DFT results

| Crystal | Symmetry | Functional | Result |
|---|---|---|---|
| Zr2SiP3 | P-4m2 | r2SCAN | volume of the conventional unit cell 101.3 Å³; number of formula units Z 1 |
| MoPt5 | P-62m | r2SCAN | unit-cell volume (6 atoms) 91.52 Å³ |
| SnPtS2Se2 | Pm | PBE+D3(BJ) | cell volume (Z = 1) 127.5 Å³ |
| Ga2Te3 | Cc | PET-OMAD-S (machine-learned potential) | unit cell volume (20 atoms) 610.2 Å³ |
| Ge2PN3 | P21 | PBEsol | unit-cell volume (Z = 2) 143.5 Å³ |
| Hg3MgSe2Te2 | R3m | r2SCAN | conventional cell volume (hexagonal axes) 761.7 Å³; number of formula units Z 3 |
| Tl2W2O7 | P21/c | r2SCAN | unit-cell volume (22 atoms) 338.4 Å³ |
| rock-salt RbI | Fm-3m | PBEsol+D3 | unit cell volume (Z = 4) 380.4 Å³; volume per atom 47.56 Å³ |
| CoPtGa8 | Cmmm | PET-OMat-S (machine-learned potential) | unit cell volume (20 atoms) 372.3 Å³ |
| CdHg4SSe4 | I-4m2 | PBEsol | cell volume 559.5 Å³; number of formula units Z 2 |
| La4PdGe | Pmmn | r2SCAN | unit-cell volume 337.6 Å³; number of atoms in the cell 12; volume per atom 28.13 Å³ |
| SrSbAsO6 | P-31m | PBEsol | volume of the unit cell 244.7 Å³; number of atoms in the cell 18 |
| Sr23Ca8HoO32 | P4/mmm | r2SCAN0 | unit cell volume (64 atoms) 1026 Å³; volume per atom 16.03 Å³ |
| Cu2HgSnTe4 | C2 | BEEF-vdW | volume of the conventional unit cell 515.7 Å³; number of atoms in the cell 16 |
| TaNbN2 | P321 | PBEsol | unit cell volume 134.5 Å³; number of formula units Z 3 |
| Ta3Si | Pm-3m | MS-B86bl | volume of the unit cell 66.39 Å³; number of formula units Z 1; volume per atom 16.60 Å³ |
| MgNiRh4Ga2 | P4/mmm | r2SCAN | cell volume V (Z = 1) 107.4 Å³ |
| chalcopyrite CdGeAs2 | - | LDA | unit cell volume (Z = 4) 389.2 Å³ |
| CrRh5 | P4/mmm | PBEsol | unit cell volume 78.86 Å³; number of formula units Z 1; volume per atom 13.14 Å³ |
| Co2FeGa | P4/mmm | PBEsol | unit cell volume (Z = 1) 44.92 Å³ |
| MgCePt2P2 | P-3m1 | HSE06 | cell volume (6 atoms) 105.5 Å³ |
| Sc6PbB10Bi | P3m1 | r2SCAN+rVV10 | unit cell volume (18 atoms) 229.7 Å³; volume per atom 12.76 Å³ |
| CsInBr3 | Imm2 | MS0 | unit-cell volume (20 atoms) 918.8 Å³ |
| MgZn2Te3 | Cmc21 | PBEsol | unit-cell volume 713.2 Å³; number of atoms in the cell 24 |
| RuCo4NiGa2 | R-3m | r2SCAN | cell volume (hexagonal axes) 284.3 Å³; number of atoms in the cell 24; volume per atom 11.85 Å³ |
| AgVF6 | C2/m | r2SCAN | cell volume 230.4 Å³; number of atoms in the cell 16 |
| Ni3Al5 | C2/c | r2SCAN | volume of the conventional unit cell 412.8 Å³; number of formula units Z 4 |
| ZrTaMo2Ge2 | P4mm | HSE06 | unit cell volume (6 atoms) 100.2 Å³; volume per atom 16.69 Å³ |
| CaYO4 | Cm | MACE-MPA-0 (machine-learned potential) | volume of the unit cell (Z = 2) 170.5 Å³; volume per atom 14.21 Å³ |
| VMoGe3As | Cm | r2SCAN | volume of the conventional unit cell 357.0 Å³; number of atoms in the cell 24 |
| hcp Pd | - | GFN1-xTB (tight binding) | conventional cell volume (2 atoms) 31.73 Å³; volume per atom 15.87 Å³ |
| Sc2Ir5GaB2 | P4/mbm | r2SCAN | unit cell volume (Z = 2) 266.4 Å³ |